Simulation summary

[r²SCAN+rVV10] MgScInSe3 in Cmcm: mean Bader basin volume (Mg) = 6.2 Å³, mean Bader basin volume (Sc) = 11.0 Å³, mean Bader basin volume (In) = 28.7 Å³, mean Bader basin volume (Se) = 34.7 Å³